formula & space group & method & density [g cm⁻³] & energy relative to competing phases [meV per atom] & cohesive energy per atom [eV/atom] & density of states at the Fermi level [per eV per atom] \\
\hline
Ir2SiO6 & P21 & r²SCAN & 8.67 & 86 & 5.55 & 0.29 \\